Calculated properties

We ran r²SCAN on hexagonal vanadium aluminum nitride (V$_2$AlN) (space group P6$_3$/mmc, #194) and found that its modulus of rigidity is 134 GPa and its Young's modulus (Y) is 318 GPa.

We ran r²SCAN on rhombohedral La(HCO$_2$)$_3$ (lanthanum(III) formate) (space group R3m, #160) and found that its modulus of rigidity is 27.9 GPa, its Young's modulus (Y) is 74.4 GPa, its lateral contraction ratio ν is 0.34, its mass per unit volume is 3.28 g/cm³, its bulk modulus (K) is 75.4 GPa and its universal anisotropy is 0.53.

We ran r²SCAN+rVV10 on monoclinic Sr$_2$ZnSbN (space group P2$_1$/m, #11) and found that its modulus of rigidity is 33.4 GPa, its Young's modulus (Y) is 82.6 GPa, its lateral contraction ratio ν is 0.24, its mass per unit volume is 5.08 g/cm³, its bulk modulus (K) is 50.8 GPa and its universal anisotropy is 0.28.

When MgAg6In (space group Amm2) is calculated with r²SCAN, the modulus of rigidity is 21.7 GPa, the Young's modulus (Y) is 60.4 GPa, the lateral contraction ratio ν is 0.39, the mass per unit volume is 9.13 g/cm³, the bulk modulus (K) is 90.8 GPa and the universal anisotropy is 1.2.

When tetragonal scandium vanadium germanide (ScVGe) (space group P4/nmm, #129) is calculated with r²SCAN, the modulus of rigidity is 51.3 GPa, the Young's modulus (Y) is 135 GPa, the lateral contraction ratio ν is 0.31, the mass per unit volume is 5.48 g/cm³, the bulk modulus (K) is 121 GPa and the universal anisotropy is 6.8.

When orthorhombic titanium manganese nickel antimonide (Ti$_3$Mn$_2$Ni$_5$Sb$_5$) (space group Imm2, #44) is calculated with r²SCAN, the modulus of rigidity is 67 GPa and the Young's modulus (Y) is 171 GPa.

When RhPd2Cu5 (space group I4/mmm) is calculated with r²SCAN, the modulus of rigidity is 47.5 GPa, the Young's modulus (Y) is 131 GPa, the lateral contraction ratio ν is 0.38, the mass per unit volume is 10.3 g/cm³, the bulk modulus (K) is 178 GPa and the universal anisotropy is 8.2.

We ran r²SCAN on rhombohedral titanium tungsten carbide (TiWC$_2$) (space group R3m, #160) and found that its modulus of rigidity is 240 GPa and its Young's modulus (Y) is 580 GPa.

We ran r²SCAN+rVV10 on monoclinic RbCuCl$_3$ (rubidium copper trichloride) (space group C2/c, #15) and found that its modulus of rigidity is 8.8 GPa, its Young's modulus (Y) is 23.0 GPa, its lateral contraction ratio ν is 0.30, its mass per unit volume is 3.43 g/cm³, its bulk modulus (K) is 19.2 GPa and its universal anisotropy is 2.0.

We ran r²SCAN+rVV10 on triclinic C$_{14}$H$_{30}$N$_8$O$_4$Pt (space group P$\bar{1}$, #2) and found that its modulus of rigidity is 8.2 GPa, its Young's modulus (Y) is 21.3 GPa, its lateral contraction ratio ν is 0.30, its mass per unit volume is 2.10 g/cm³, its bulk modulus (K) is 17.0 GPa and its universal anisotropy is 3.8.

When Ti6BiN (space group R-3m) is calculated with r²SCAN, the modulus of rigidity is 71.8 GPa, the Young's modulus (Y) is 183 GPa, the lateral contraction ratio ν is 0.27, the mass per unit volume is 6.45 g/cm³, the bulk modulus (K) is 135 GPa and the universal anisotropy is 0.04.

When orthorhombic intermetallic V$_5$Ru$_6$Ir (space group Immm, #71) is calculated with r²SCAN, the modulus of rigidity is 109 GPa, the Young's modulus (Y) is 289 GPa, the lateral contraction ratio ν is 0.33, the mass per unit volume is 10.8 g/cm³, the bulk modulus (K) is 281 GPa and the universal anisotropy is 0.29.

When shandite-type Ni3Sn2S2 (space group R-3m) is calculated with r²SCAN, the modulus of rigidity is 40.0 GPa, the Young's modulus (Y) is 103 GPa, the lateral contraction ratio ν is 0.29, the mass per unit volume is 6.95 g/cm³, the bulk modulus (K) is 80.5 GPa and the universal anisotropy is 0.37. When Ni3Sn2S2 (R-3m) is measured, the density is 6.97 g/cm³ (rhombohedral, calculated from X-ray cell).

When orthorhombic intermetallic SrAg (space group Pnma, #62) is calculated with r²SCAN, the modulus of rigidity is 14.2 GPa, the Young's modulus (Y) is 36.8 GPa, the lateral contraction ratio ν is 0.30, the mass per unit volume is 5.14 g/cm³, the bulk modulus (K) is 30.2 GPa and the universal anisotropy is 0.28. In the lab, SrAg (orthorhombic, Pnma) shows a density of 5.13 g/cm³ (X-ray diffraction).

We ran r²SCAN+rVV10 on trigonal lanthanum nitride (La$_3$N$_2$) (space group P$\bar{3}$m1, #164) and found that its modulus of rigidity is 17.6 GPa, its Young's modulus (Y) is 48.3 GPa, its lateral contraction ratio ν is 0.37, its mass per unit volume is 6.42 g/cm³ and its bulk modulus (K) is 61.2 GPa.

We ran r²SCAN on hexagonal ordered Mg$_2$PtGa$_{0.5}$Al$_{0.5}$ (space group P$\bar{6}$m2, #187) and found that its modulus of rigidity is 54.8 GPa, its Young's modulus (Y) is 138 GPa, its lateral contraction ratio ν is 0.26, its mass per unit volume is 6.85 g/cm³, its bulk modulus (K) is 94.0 GPa and its universal anisotropy is 0.14.

When Ti16Cu11P16S8 (space group P-3m1) is calculated with r²SCAN, the modulus of rigidity is 45 GPa and the Young's modulus (Y) is 120 GPa.

When tetragonal vanadium arsenide (V$_5$As$_4$) (space group I4/m, #87) is calculated with r²SCAN, the modulus of rigidity is 66.2 GPa, the Young's modulus (Y) is 160 GPa, the lateral contraction ratio ν is 0.21, the mass per unit volume is 6.59 g/cm³, the bulk modulus (K) is 91.4 GPa and the universal anisotropy is 1.1.

When tetragonal ScSbTe (space group I4/mmm, #139) is calculated with r²SCAN+rVV10, the modulus of rigidity is 36.3 GPa, the Young's modulus (Y) is 92.9 GPa, the lateral contraction ratio ν is 0.28, the mass per unit volume is 6.41 g/cm³, the bulk modulus (K) is 69.6 GPa and the universal anisotropy is 1.3.

We ran r²SCAN on Ti6O (space group P-31m) and found that its modulus of rigidity is 70 GPa and its Young's modulus (Y) is 181 GPa.

We ran r²SCAN on Sr2TbRuO6 (space group P21/c) and found that its modulus of rigidity is 71.5 GPa, its Young's modulus (Y) is 185 GPa, its lateral contraction ratio ν is 0.29, its mass per unit volume is 6.40 g/cm³, its bulk modulus (K) is 150 GPa and its universal anisotropy is 0.37.

When calcite-type vanadium(III) borate (space group R$\bar{3}$c, #167) is calculated with r²SCAN+U, the modulus of rigidity is 96.4 GPa, the Young's modulus (Y) is 250 GPa, the lateral contraction ratio ν is 0.30, the mass per unit volume is 4.05 g/cm³, the bulk modulus (K) is 198 GPa and the universal anisotropy is 0.31.

When ScZrP (space group Pnma) is calculated with r²SCAN, the modulus of rigidity is 67.7 GPa, the Young's modulus (Y) is 171 GPa, the lateral contraction ratio ν is 0.27, the mass per unit volume is 5.07 g/cm³ and the bulk modulus (K) is 121 GPa.

We ran r²SCAN on monoclinic intermetallic Pd$_5$Bi (space group C2/m, #12) and found that its modulus of rigidity is 34.6 GPa, its Young's modulus (Y) is 96.7 GPa, its lateral contraction ratio ν is 0.40, its mass per unit volume is 12.5 g/cm³, its bulk modulus (K) is 155 GPa and its universal anisotropy is 2.0.

When Ta8Mn (space group I4/mmm) is calculated with r²SCAN, the modulus of rigidity is 58 GPa.

We ran r²SCAN on La2OTe2 (space group Pnma) and found that its modulus of rigidity is 18 GPa and its Young's modulus (Y) is 49 GPa.

When cubic thallium niobium sulfide (Tl$_3$NbS$_4$) (space group I$\bar{4}$3m, #217) is calculated with r²SCAN, the modulus of rigidity is 6 GPa and the Young's modulus (Y) is 17 GPa.

We ran r²SCAN on Ca6GeO8 (space group Fm-3m) and found that its modulus of rigidity is 76 GPa and its Young's modulus (Y) is 186 GPa.

When HfNiRhAu (space group Pmmm) is calculated with r²SCAN, the modulus of rigidity is 95.1 GPa, the Young's modulus (Y) is 247 GPa, the lateral contraction ratio ν is 0.30, the mass per unit volume is 14.8 g/cm³, the bulk modulus (K) is 206 GPa and the universal anisotropy is 0.30.

We ran r²SCAN on Y3AgIn5 (space group P-62m) and found that its modulus of rigidity is 31.7 GPa, its Young's modulus (Y) is 82.4 GPa, its lateral contraction ratio ν is 0.30, its mass per unit volume is 7.09 g/cm³, its bulk modulus (K) is 68.3 GPa and its universal anisotropy is 1.0.

We ran r²SCAN on cubic intermetallic AgZn$_3$ (space group Pm$\bar{3}$m, #221) and found that its modulus of rigidity is 27 GPa and its Young's modulus (Y) is 75 GPa.

When monoclinic cesium silver tantalum sulfide (Cs$_3$Ag$_3$Ta$_2$S$_8$) (space group C2, #5) is calculated with r²SCAN+rVV10, the modulus of rigidity is 9.4 GPa, the Young's modulus (Y) is 23.9 GPa, the lateral contraction ratio ν is 0.27, the mass per unit volume is 4.72 g/cm³, the bulk modulus (K) is 14.9 GPa and the universal anisotropy is 1.5.